First-principles data

## orthorhombic Sr2BaGe (Cmcm, #63)
r2SCAN meta-GGA results
Ba quadrupolar asymmetry parameter ηQ: 0.49
Sr quadrupolar asymmetry parameter ηQ: 0.82

## rhombohedral InCoLa3 (R-3c, #167)
r2SCAN meta-GGA results
In quadrupolar asymmetry parameter ηQ: 0.00
abs(CQ) for In: 10.2 MHz
In NQR frequency ν_NQR (highest line): 1.69 MHz